As3 Ba4 K4 P1 (P-43m); DFT-PBEsol; cell volume: 450.1 Å³; number of formula units Z: 1
Au1 Te1 Tl1 (Cmcm); r2SCAN+rVV10; cell volume (12 atoms): 388.7 Å³